Simulation summary

With r2SCAN meta-GGA, we obtain for a-CoZr (atomic ratio Co:Zr = 87:13) (remark: a learned potential made the glass; some cells are partly ordered) a vibrational entropy at 300 K of 3.78 k_B per atom and a vibrational zero-point energy of 34.1 meV/atom.
With r2SCAN meta-GGA, we obtain for melt-quenched amorphous WFePN (atomic ratio W:Fe:P:N = 64:18:11:7) (remark: a learned potential made the glass; some cells are partly ordered) a vibrational entropy at 300 K of 3.97 k_B per atom and a vibrational zero-point energy of 36.0 meV/atom.